Computed values

| Compound | Space group | System | Method | Remark | Result | expt. |
|---|---|---|---|---|---|---|
| ScGaAlN<sub>3</sub> | P3m1 | - | r²SCAN | - | a-axis length 3.026 Å; cell length c 7.346 Å; density 5.234 g/cm3; mean distance to the closest neighbouring atom 2.109 Å; shortest center-to-vertex distance in the Sc coordination polyhedron 2.193 Å; longest center-to-vertex distance in the Sc coordination polyhedron 2.197 Å | - |
| Ca<sub>2</sub>NiIr<sub>3</sub>Sn<sub>4</sub> | P-4m2 | - | r²SCAN | - | spontaneous magnetization 0.026 T; spin polarization at the Fermi level -1 % | - |
| Ca<sub>4</sub>NBr<sub>5</sub> | C2/m | - | r2SCAN+rVV10 | - | average net Bader charge per Ca atom 1.49 e; average net Bader charge per N atom -2.06 e; average net Bader charge per Br atom -0.78 e | - |
| cubic double perovskite strontium aluminum niobate | - | (111) in-plane biaxial strain of +2% | GGA-PBEsol | - | computed E<sub>g</sub>^dir 2.857 eV | - |
| NaLa2SbO6 | R-3 | - | r²SCAN | - | DOS effective mass m<sub>d</sub>* of the conduction band 0.94 m_e; effective density of states at the conduction band edge at 300 K 2.3e+19 per cm³; energy separation between the two lowest conduction bands 0.22 eV; effective hole mass 1.9 m_e; effective hole mass for density of states calculations 3.9 m_e; effective density of states for holes at T = 300 K 2e+20 per cm³ | - |
| ZnO (zinc oxide) | P6<sub>3</sub>/m | - | GGA-PBEsol | - | lowest ω<sub>opt</sub>(Γ) (< 0 if imaginary) 74.47 cm⁻¹; average lattice thermal conductivity at 300 K 11.16 W/m-K; lattice thermal conductivity perpendicular to the c axis at 300 K 8.519 W/m-K; lattice thermal conductivity in the c direction at 300 K 16.45 W/m-K; isotopically pure lattice thermal conductivity κ<sub>pure</sub> at 300 K, averaged over x, y and z 11.50 W/m-K | ZnO (P63mc): thermal conductivity 54 W/(m K) (single crystal, along c, 300 K); ZnO (wurtzite, P63mc): thermal conductivity 60 W/(m K) (300 K), thermal conductivity 60 W/(m K) (in the basal plane) |
| HgCrPuO<sub>6</sub> | C2/c | - | r2SCAN+U | - | energy above the ground-state hull 200 meV/atom; density 7.87 g/cm3 | - |
| Si covered by amorphous Al<sub>2</sub>Mg<sub>2</sub>O<sub>5</sub> | - | - | dielectric-dependent PBE0 | a learned potential made the glass; this method failed its lab check | computed energy gap of the insulator 6.592 eV | - |
| Pd<sub>2</sub>TeSe<sub>6</sub> | P-31m | - | HSE | - | computed fundamental gap including spin–orbit effects 0.00 eV | - |
| BaSr2MgSi2O8 | P-3m1 | - | r²SCAN | - | V<sub>zz</sub> at the Ba nucleus -13.3 ×10²¹ V/m²; (V<sub>xx</sub> − V<sub>yy</sub>)/V<sub>zz</sub> at the Ba site 0.00; Ba quadrupolar coupling constant C<sub>Q</sub> (absolute value) 76.0 MHz; highest NQR transition frequency for Ba 38.0 MHz; V<sub>zz</sub> at the Sr nucleus -3.74 ×10²¹ V/m²; (V<sub>xx</sub> − V<sub>yy</sub>)/V<sub>zz</sub> at the Sr site 0.00 | - |
| AuSBr | P2<sub>1</sub>/c | - | r2SCAN+rVV10 | - | volume 24.7 Å³ per atom | - |
| SiC (silicon carbide) | P6<sub>3</sub>mc | C vacancy, position 2a, x/a = 0, y/b = 0, z/c = 0.17 | r2SCAN with HSE06 band edges | further charges may be stable | zero-phonon line for hole capture in charge state +1 1.54 eV; relaxation energy for hole capture in charge state +1 0.34 eV; average vibrational quantum for hole capture by a center of charge +1 52 meV; Huang–Rhys factor (lower bound) for hole capture in the +1 charge state 6.5; classical barrier ΔE<sub>b</sub> for non-radiative hole capture in the +1 charge state 1.08 eV; peak emission energy E<sub>em</sub> for hole capture at charge +1 (if radiative) 1.21 eV | - |
| Cu<sub>2</sub>MnSiTe<sub>4</sub> | I-42m | - | r²SCAN | - | incompressibility 54 GPa | - |
| α-magnesium orthogermanate | - | - | r²SCAN | - | mean linear thermal expansivity at 1000 K 12.4 ×10⁻⁶ K⁻¹ | - |
| CuSeO<sub>3</sub> (copper selenite) | Pbca | - | r²SCAN | - | m<sub>h</sub>* along c 7.3 m_e; hole effective mass along [100] 12 m_e | - |
| Mg<sub>4</sub>CdZnO<sub>6</sub> | P-3m1 | - | mBJ | - | CBM effective mass 0.65 m_e | - |
| antifluorite potassium telluride | - | - | r2SCAN+rVV10 | - | incompressibility 15 GPa | - |
| La<sub>2</sub>NiPd<sub>3</sub>Ge<sub>4</sub> | P-4m2 | - | r²SCAN | - | R(450 nm) 42 %; R(550 nm) 49 %; R(633 nm) 51 %; R(650 nm) 51 % | - |
| Na<sub>5</sub>(CN<sub>2</sub>)<sub>2</sub>(N<sub>3</sub>) | I4/mmm | (001)-oriented surface | r²SCAN | may be polar | surface energy per unit area 0.99 J/m^2 | - |
| spinel zinc indate | Fd-3m | O vacancy | r2SCAN with HSE06 band edges | further charges may be stable | FWHM at 300 K of the luminescence from hole capture by a centre of charge +1 0.51 eV | - |
| V<sub>7</sub>Ge | Pm-3 | - | r²SCAN | - | maximum phonon energy 40 meV | - |
| RbAuH<sub>2</sub>F<sub>8</sub> | C2/m | - | r2SCAN+rVV10 | - | DOS effective mass m<sub>d</sub>* of the conduction band 8.0 m_e; effective density of states at the conduction band edge at 300 K 5.7e+20 per cm³; energy separation between the two lowest conduction bands 0.08 eV; effective hole mass 4.0 m_e; effective hole mass for density of states calculations 6.2 m_e; effective density of states for holes at T = 300 K 3.8e+20 per cm³ | - |
| Sc<sub>2</sub>N | R-3m | - | r2SCAN+D3(BJ) | - | average DOS within approximately ±0.2 eV of the Fermi level 0.757 states/eV per atom | - |
| Y<sub>7</sub>AuS<sub>5</sub> | Cmcm | - | r²SCAN | - | Fermi-level density of states 0.50 per eV per atom | - |
| LaCoGa | Pnma | - | r²SCAN | - | largest on-site spin moment (sphere-integrated) 1.45 μB; total energy of the lowest non-AM ordering minus that of the lowest AM ordering -4.4 meV per magnetic atom | - |
| Y<sub>2</sub>NbMnSi<sub>2</sub> | P-4m2 | - | r²SCAN | - | yttrium 4d density of states at the Fermi energy per eV per yttrium atom 0.51; niobium 4d density of states at the Fermi energy per eV per niobium atom 0.67; manganese 3d density of states at the Fermi energy per eV per manganese atom 0.48; silicon 3p density of states at the Fermi energy per eV per silicon atom 0.17 | - |
| MnSi (manganese monosilicide) | P2<sub>1</sub>/c | - | r²SCAN | - | elastic constant C<sub>44</sub> 91.2 GPa; elastic constant C<sub>55</sub> 84.0 GPa; elastic constant C<sub>66</sub> 75.7 GPa; elastic constant C<sub>15</sub> -21.1 GPa; elastic constant C<sub>25</sub> -1.0 GPa; elastic constant C<sub>35</sub> 19.1 GPa | - |
| CuCdF<sub>4</sub> | I4/mcm | (100)-oriented surface, outermost layer 2 F, subsurface CuCd, from the bulk band edges | r²SCAN | - | surface electron affinity 5.92 eV | - |
| CaY<sub>2</sub>NS<sub>2</sub> | P-3m1 | - | r²SCAN | - | volume 19.1 Å³ per atom | - |
| Ni5Ga | Cmmm | - | r²SCAN | - | Re(ε) at 633 nm -11; imaginary part of the dielectric function at 633 nm 22 | - |
| Y2ScAgC | P4/mmm | - | r²SCAN | - | bare plasma frequency ω<sub>pl</sub> 2.73 eV; root mean square (RMS) electron velocity on the Fermi surface 3.10 ×10⁵ m/s; ρλ 22.5 ×10⁻¹⁶ Ω m²; min. plasma freq. 2.39 eV; highest plasma frequency ω<sub>p</sub> in any direction 3.31 eV; product of bulk resistivity and mean free path (ρ<sub>0λ</sub>) along the optimal axis 16.9 ×10⁻¹⁶ Ω m² | - |
| cubic Si(111) grown on orthorhombic BaPdS<sub>2</sub>(010) | - | - | r2SCAN+rVV10 with HSE06 band edges | - | hole barrier from the film into the substrate 0.59 eV; electron barrier from the substrate into the film 0.51 eV | - |